- IrBa4O6 (space group R-3c, rhombohedral): DFT (r2SCAN) maximum integrated spin magnetization within an atomic sphere 0.46 μ_B, energy change from the most favourable altermagnetic order to the most favourable competing order -3.5 meV per magnetic atom
- PbRhTeO6 (space group P-31c): DFT (r2SCAN) maximum integrated spin magnetization within an atomic sphere 0.46 μ_B